Within HSE, ScZrZn2 (P4/mmm, No. 123) is found to have a cell volume V (4 atoms) of 74.53 Å³.
BaAu2S2 (I4/mmm) was studied in PET-OMat-S (machine-learned potential), where its cell volume V (Z = 2) equals 229.5 Å³.
Within PBE0, Ba2Mg2SiGe (Pmc21) is found to have a cell volume V of 336.2 Å³ and a number of atoms in the cell of 12.
PdAuAl2 (Pmn2_1, No. 31) was studied in PET-OMat-S (machine-learned potential), where its cell volume V (8 atoms) equals 133.0 Å³.
Within PET-MAD-S 1.6 (machine-learned potential), LaPt4 (I4/mmm) is found to have a cell volume V of 191.4 Å³, a number of atoms in the cell of 10 and a volume per atom of 19.14 Å³.
Within r²SCAN, PdRhO4 (P2/m, No. 10) is found to have a cell volume V of 62.46 Å³ and a number of formula units Z of 1.
SrCaRh2Zn (Imm2, No. 44) was studied in r2SCAN+rVV10, where its cell volume V equals 209.2 Å³ and its number of atoms in the cell equals 10.
ZrTa2 (Fd-3m, No. 227) was studied in vdW-DF-cx, where its cell volume V equals 475.2 Å³ and its number of atoms in the cell equals 24.